compound  space group  case  method  remark  calculated minimum vertical band gap [eV]
tetragonal Ga2InP3  I-4m2  -  HSE06@PBE  -  2.020
trigonal GeSi3  P3m1  under biaxial strain of -3% in the (0001) plane  GW (G0W0@PBE)  -  1.733
ZrSeTe  -  sheet, two layers, turned 180°, Te over Zr  GGA-PBE  doubtful: the smearing may have much effect on the result  0.501
tetragonal SnTiO4  I-4m2  -  GGA-PBEsol  -  2.708